With DFT-r2SCAN, we obtain for Ca₂NdNbO₆ in Pc, #7 a unit cell volume of 268.2 Å³ and a number of atoms in the cell of 20.
With DFT-PBEsol, we obtain for antifluorite Rh₂As a unit cell volume of 181.7 Å³ and a number of formula units Z of 4.
Calculations on cesium tetrafluoroaurate in Immm, #71 with DFT-r2SCAN yield a unit cell volume of 453.6 Å³ and a number of formula units Z of 4.
With SevenNet-0 (machine-learned potential), we obtain for In₅NP₄ in R3m, #160 a unit cell volume (hexagonal axes) of 722.0 Å³ and a number of formula units Z of 3.
With DFT-r2SCAN, we obtain for LaTiNi₂Ge₂ in P3̄m1, #164 a unit cell volume (Z = 1) of 103.9 Å³.
With r2SCAN+rVV10, we obtain for Mg₂In₁₂Sn₁₀PTe₂₃ in Imm2, #44 a unit cell volume of 2867 Å³, a number of atoms in the cell of 96 and a volume per atom of 29.86 Å³.
With DFT-r2SCAN, we obtain for Y2PtZn in P21/m a unit cell volume (Z = 2) of 181.0 Å³.
With DFT-PBEsol, we obtain for Ba₂SrCa₃Hg₄ in Pm, #6 a unit cell volume (10 atoms) of 342.5 Å³ and a volume per atom of 34.25 Å³.
Calculations on sodium nickel oxide in Pmmn, #59 with r2SCAN+rVV10 yield a unit cell volume (Z = 2) of 76.93 Å³.
With DFT-PBE, we obtain for KScSn₂O₆ in P4/mmm, #123 a unit cell volume of 131.9 Å³ and a number of atoms in the cell of 10.
With DFT (LDA), we obtain for Sr₃Y₂Pd₅ in P4/mmm, #123 a unit cell volume (Z = 1) of 220.4 Å³.
Calculations on Lu₂TeS in P6₃/mmc, #194 with PET-OMat-S (machine-learned potential) yield a unit cell volume (8 atoms) of 185.2 Å³.
With r2SCAN+rVV10, we obtain for tantalum monosulfide in P6₃/mmc, #194 a unit cell volume of 60.72 Å³ and a number of atoms in the cell of 4.
Calculations on Al2Te2S in Cc with r2SCAN+rVV10 yield a unit cell volume (20 atoms) of 558.6 Å³.
Calculations on ScGaAl₂O₆ in R3, #146 with DFT-PBEsol yield a unit cell volume (hexagonal axes, 30 atoms) of 287.6 Å³.
Calculations on Ta₂NiAl₃ in R3̄m, #166 with MACE-MPA-0 (machine-learned potential) yield a unit cell volume (hexagonal axes) of 266.3 Å³ and a number of atoms in the cell of 18.